Computed values

Compound & Symmetry & Case & Functional & Remark & Result \\
\hline
Pt-Li-Zn compound PtLiZn & I4mm & at the lattice parameters of PtAuZn & HSE06 & - & computed band gap E_g 0.00 eV \\
ordered Hf0.75Ti0.25Al2 & R3m & - & PBEsol & - & D(E) averaged from about 0.4 eV below to about 0.4 eV above E_F 0.412 states/eV per atom \\
yttrium gold germanide YAu2Ge2 & I4/mmm & - & r2SCAN & - & mean atomic volume 19.8 A^3/atom \\
amorphous Ga22Se78 & - & - & r2SCAN with HSE06's shift & a learned potential made the glass & index of refraction (n) for 1550 nm light 2.660 \\
C11H8Br2 & P2_1 & - & r2SCAN+rVV10 & - & conduction-band effective mass 3.50 mₑ \\
rubidium thallium cadmium bromide Rb3Tl3CdBr8 & R-3m & - & r2SCAN+rVV10 & - & energy offset between the first and second valence bands 0.00 eV \\
Pt-Au-Zn-Hg compound Pt3Au6ZnHg2 & Cmm2 & under biaxial strain of +1% in the (100) plane & r2SCAN & - & first-shell Hg bond distance (max.) 3.061 angstrom; strain component in the direction normal to (100) -1.500 % \\
calcium rhodium iridium silicide CaRhIrSi2 & I-4m2 & - & r2SCAN & - & computed band gap E_g 0.00 eV \\